weberite-type La3TaO7, vacancy on the oxygen sublattice, site 16h at 0.12 0.32 0.53
functional: r2SCAN with HSE06 band edges
remark: further charges may be stable; By its imaginary polar vibration the perfect crystal would distort at 0 K, and these numbers are for the undistorted form
PL band width W(300 K) for hole capture by the +1 state: 0.66 eV

HoNiAl4 (Cmcm, #63)
functional: r²SCAN
minimum nickel–aluminum bond distance d_min: 2.29 Å
d_NN(Al–Al): 2.59 Å
minimum holmium–aluminum bond distance d_min: 2.98 Å

Ca4In2N (I41/amd)
functional: r²SCAN
CIE L*: 74
CIELAB a*: 4
b*: 1
C* (CIELAB color): 4

Y6Sc7Te14 (R-3)
functional: r²SCAN
bulk elastic modulus: 58 GPa